Computed values

La2ScHfP4 (P2/m, no. 10) was studied in DFT (r2SCAN), where its shear modulus μ equals 61.5 GPa, its elastic modulus equals 153 GPa, its Poisson ratio (ν) equals 0.24, its mass per unit volume equals 5.76 g/cm^3, its bulk modulus (K) equals 97.8 GPa and its universal anisotropy equals 0.65. Within DFT (r2SCAN), Mg5AgIn4 (P4/mmm, no. 123) is found to have a shear modulus μ of 10.9 GPa, an elastic modulus of 30.5 GPa, a Poisson ratio (ν) of 0.40, a mass per unit volume of 5.24 g/cm^3, a bulk modulus (K) of 48.9 GPa and a universal anisotropy of 8.7. Within DFT (r2SCAN), La3Ni2Ga4 (C2/m, no. 12) is found to have a shear modulus μ of 33.3 GPa, an elastic modulus of 86.3 GPa, a Poisson ratio (ν) of 0.29, a mass per unit volume of 6.95 g/cm^3, a bulk modulus (K) of 66.6 GPa and a universal anisotropy of 0.42. InO (I4/mmm, no. 139) was studied in r²SCAN+rVV10, where its shear modulus μ equals 26 GPa and its elastic modulus equals 70 GPa. Within DFT (r2SCAN), CaCuAuSi2 (I-4m2) is found to have a shear modulus μ of 51.3 GPa, an elastic modulus of 132 GPa, a Poisson ratio (ν) of 0.29, a mass per unit volume of 6.79 g/cm^3, a bulk modulus (K) of 102 GPa and a universal anisotropy of 0.35. Within DFT (r2SCAN), MnGa4 (Im-3m, no. 229) is found to have a shear modulus μ of 66.6 GPa, an elastic modulus of 160 GPa, a Poisson ratio (ν) of 0.20, a mass per unit volume of 6.42 g/cm^3, a bulk modulus (K) of 88.9 GPa and a universal anisotropy of 0.04. Within DFT (r2SCAN), Ba3La2(CO3)5F2 (C2/m) is found to have a shear modulus μ of 33.3 GPa, an elastic modulus of 86.6 GPa, a Poisson ratio (ν) of 0.30, a mass per unit volume of 4.70 g/cm^3, a bulk modulus (K) of 71.5 GPa and a universal anisotropy of 0.76. K2Zn13Se14 (P-4m2, no. 115) was studied in r²SCAN+rVV10, where its shear modulus μ equals 27 GPa and its elastic modulus equals 70 GPa.